Bi2CuIrO8 (space group Cmmm) was studied in r2SCAN meta-GGA, where its C11 equals 321 GPa, its C12 equals 7.8 GPa, its C13 equals 157 GPa, its C22 equals 271 GPa, its C23 equals 65.7 GPa and its C33 equals 295 GPa.